OsLu$_2$Ba$_3$O$_9$ (P-3m1, trigonal) by r2SCAN => shortest Os–O bond length 1.93 Å, shortest Lu–O bond length 2.11 Å, shortest Ba–O bond length 2.89 Å
GeV$_2$S$_4$ (C2/m, monoclinic) by r2SCAN => shortest V–S bond length 2.36 Å, shortest Ge–S bond length 2.63 Å
MnLiRbI$_4$ (I-4, tetragonal) by r²SCAN+U+rVV10 => shortest Li–I bond length 2.73 Å, shortest Mn–I bond length 2.76 Å, shortest Rb–I bond length 3.59 Å
AgGdRaS$_3$ (C2/m, monoclinic) by r²SCAN+rVV10 => shortest Ag–S bond length 2.61 Å, shortest Gd–S bond length 2.77 Å, shortest Ra–S bond length 3.13 Å